DFT results

Compound, Symmetry, Case, Functional, Remark, Result
Mg3CdS3Se, Cm, -, r2SCAN+D3(BJ), doubtful: it includes the strain energy of another functional's geometry, formation energy -1.44 eV/atom
K2AgSrCl5, Cmc21, -, r2SCAN+rVV10, -, hole mass (along a) 1.4 m_e; hole mass (along c) 2.4 m_e
triclinic C8H10CuN8O6, "P-1, no. 2", -, r2SCAN+rVV10, -, energy above hull 399 meV/atom; cohesive energy 4.58 eV/atom; density 1.96 g/cm³
monoclinic K2Co3(P2O7)2·2H2O, "P21/c, no. 14", -, r2SCAN+U, -, energy above hull 0.0 meV/atom; density 3.15 g/cm³
tetragonal Cu2SrBaSe2F2, "P4mm, no. 99", -, r²SCAN, -, field gradient Vzz (F) -1.30 ×10²¹ V/m²; field gradient's asymmetry (F) 0.35
monoclinic magnesium cadmium selenide Mg2CdSe3, "Cc, no. 9", "Se-on-Cd antisite, under the most favorable growth conditions for the defect", r2SCAN+rVV10 with HSE06 band edges, -, formation energy with Fermi level at valence band top (charge +2) 0.59 eV; formation energy with Fermi level at valence band top (charge +1) 0.93 eV; formation energy with Fermi level at valence band top (charge 0) 1.77 eV; formation energy with Fermi level at valence band top (charge -1) 3.92 eV; formation energy with Fermi level at valence band top (charge -2) 6.13 eV
orthorhombic caesium sulfate, -, "Cl substitutional on O, Wyck. 4c, x/a = 0.44, y/b = 0.25, z/c = 0.59", r2SCAN with HSE06 band edges, -, unpaired electrons (charge +1) 0.00; unpaired electrons (charge 0) 1; unpaired electrons (charge -1) 0.00
monoclinic Nd2NF3, "C2/m, no. 12", -, HSE, 4f levels left out, calculated least direct gap 4.28 eV
Ba2MgSi2O7, C2/c, "F on O's site, site 8f at 0.11 0.13 0.13, in the growth that favours it most", r2SCAN with HSE06 band edges, -, formation energy with Fermi level in mid gap 0.01 eV
trigonal Ca2Zn6In intermetallic, "P-3m1, no. 164", -, r²SCAN, -, elastic constant (C11) 81.3 GPa; elastic constant (C12) 41.6 GPa; elastic constant (C13) 47.8 GPa; elastic constant (C33) 91.2 GPa; elastic constant (C44) 27.9 GPa; elastic constant (C14) 21.6 GPa
trigonal strontium calcium phosphide SrCa2P2, "P-3m1, no. 164", -, r²SCAN, -, lowest optical phonon at the zone centre (negative if imaginary) 107.3 cm⁻¹; mean lattice thermal conductivity at 300 K 4.334 W/(m K); lattice thermal conductivity across the c axis at 300 K 4.594 W/(m K); lattice thermal conductivity along the c axis at 300 K 3.812 W/(m K); mean lattice thermal conductivity at 300 K with a single isotope of each element 4.356 W/(m K)
monoclinic sodium lithium chromium chloride NaLi2CrCl6, "C2/c, no. 15", -, HSE, -, calculated least direct gap 3.85 eV
orthorhombic Ba6In5 intermetallic, "Immm, no. 71", -, r²SCAN, -, states at the Fermi level 0.41 per eV per atom
amorphous Zn73Hf20Ga7 oxide, -, -, r2SCAN+rVV10, a learned potential made the glass; this method failed its lab check; its conductivities tend to be low, Allen-Feldman thermal conductivity at 300 K 0.719 W/(m K); thermal diffusivity at 300 K 0.276 mm²/s
MgPdF6(0001)/tungsten diselenide (0001) interface, -, -, r2SCAN+rVV10 with HSE06 band edges, -, valence offset (film less substrate) -3.62 eV; conduction offset (film less substrate) -0.797 eV
cubic Mg2Li2P3O9N, "P213, no. 198", "C substitutional on O, Wyckoff position 12b at (-0.01, 0.63, 0.1)", HSE, -, transition level above valence band (-1/-2) 5.24 eV; transition level below conduction band (-1/-2) 2.22 eV
zinc oxide (10-10) covered by yttrium diboride, -, -, r²SCAN, -, interface energy -1.21 J/m²
Lu2NbVO8, I-4m2, -, GGA-PBEsol, -, median energy of the optical transitions 7.487 eV; energy of mixing from LuVO4 and LuNbO4 in the I41/amd structure 1.325 meV/atom; hole mass (harmonic mean over directions) 6.031 m_e
orthorhombic AgAu14Ga intermetallic, "Amm2, no. 38", -, r²SCAN, -, "electrons per atom (filled shells, Ag 4d) 9.8; band centre from the Fermi level (filled shells, Ag 4d) -4.89 eV; electrons per atom (filled shells, Au 5d) 9.8; band centre from the Fermi level (filled shells, Au 5d) -4.36 eV; electrons per atom (filled shells, Ga 4s) 1.5; band centre from the Fermi level (filled shells, Ga 4s) -6.41 eV"
Sr2TmWO6, C2/m, -, r2SCAN+U, -, nearest neighbours (W–O) 1.92 Å; nearest neighbours (Tm–O) 2.18 Å; nearest neighbours (Sr–O) 2.54 Å
non-crystalline As20Se80, -, -, r2SCAN with HSE06's shift, a learned potential made the glass, refractive index at 1550 nm 2.728
orthorhombic TiGeSe4, "Cmc21, no. 36", -, r2SCAN+rVV10, -, electron mass (along a) 0.43 m_e; electron mass (along c) 1.4 m_e; electron mass (along b) 1.7 m_e
monoclinic Al2Ga6N5P3, "Cm, no. 8", "Sn substitutional on P (site 3 of 3), site fraction 1/6", HSE, -, substitution energy 3.81 eV
tetragonal Sr2Rh4PdSn3 intermetallic, "P-4m2, no. 115", -, r²SCAN, -, mean Bader basin volume (Sr) 18.5 Å³; mean Bader basin volume (Rh) 22.8 Å³; mean Bader basin volume (Pd) 20.8 Å³; mean Bader basin volume (Sn) 21.8 Å³